## ScHfGa₃ (space group Cmcm)
DFT (r2SCAN) results
second-order elastic constant C44: 67.5 GPa
second-order elastic constant C55: 100 GPa
second-order elastic constant C66: 76.9 GPa

## TbIrIn (space group P-62m)
DFT (r2SCAN) results
second-order elastic constant C11: 170 GPa
second-order elastic constant C12: 101 GPa
second-order elastic constant C13: 99.1 GPa
second-order elastic constant C33: 147 GPa
second-order elastic constant C44: 48.6 GPa

## Al₆Ge₅ (space group R3̄c)
DFT (r2SCAN) results
second-order elastic constant C11: 143 GPa
second-order elastic constant C12: 39.0 GPa
second-order elastic constant C13: 32.4 GPa
second-order elastic constant C33: 174 GPa
second-order elastic constant C44: 41.9 GPa
second-order elastic constant C14: -0.4 GPa

## SmMnSi (space group P4/nmm)
DFT (r2SCAN) results
second-order elastic constant C11: 156 GPa
second-order elastic constant C12: 33.8 GPa
second-order elastic constant C13: 51.4 GPa
second-order elastic constant C33: 144 GPa
second-order elastic constant C44: 60.9 GPa
second-order elastic constant C66: 73.4 GPa